r2SCAN gives MgLi2SiSe4 (I-42m) a unit cell volume (Z = 2) of 376.5 Å³. MACE-MPA-0 (machine-learned potential) predicts that MoP (P63/mmc) has a unit cell volume (8 atoms) of 113.3 Å³ and a volume per atom of 14.17 Å³. r2SCANh gives Zn15Sn(CN2)16 (C2) a unit cell volume (Z = 2) of 1684 Å³. PBEsol gives GaAl2In2BAs6 (Cm) a unit-cell volume (Z = 2) of 542.9 Å³ and a volume per atom of 22.62 Å³. r2SCAN predicts that Sr2PbN2 (P42/mbc) has a unit cell volume (Z = 8) of 833.6 Å³. r2SCAN gives SrAl2S4 (I422) a conventional cell volume of 331.2 Å³, a number of formula units Z of 2 and a volume per atom of 23.66 Å³. HSE06 gives Na2PdH3 (Cmmm) a conventional cell volume (Z = 4) of 352.1 Å³. MACE-MPA-0+D3(BJ) (machine-learned potential) predicts that Hg6MgS2Se5 (R3m) has a cell volume V (hexagonal axes, 42 atoms) of 1181 Å³. LDA predicts that La2CoSn (R3m) has a cell volume V (hexagonal axes, 12 atoms) of 292.1 Å³ and a volume per atom of 24.34 Å³. PET-OMat-S (machine-learned potential) predicts that In3GaAs4 (I4/mmm) has a conventional cell volume of 366.2 Å³, a number of atoms in the cell of 16 and a volume per atom of 22.89 Å³. TPSS gives Ag3BiSe4 (P-43m) a cell volume (Z = 1) of 231.4 Å³. r2SCAN predicts that Rb8AuIn11 (R-3c) has a volume of the unit cell (hexagonal axes) of 4858 Å³ and a number of atoms in the cell of 120.